First-principles data

Task: estimate the vdW-DF-cx result for SbS (P21/c).
Answer: unit cell volume 222.0 Å³ and number of formula units Z 4

Task: estimate the PBEsol result for Sr2HgN2 (I4/mmm).
Answer: cell volume (10 atoms) 197.4 Å³